DFT results

Stillinger-Weber (force field) gives Zn2SSe [No. 115] (at p = 3 GPa) an enthalpy relative to the P3m1 structure of 3.18 meV/atom.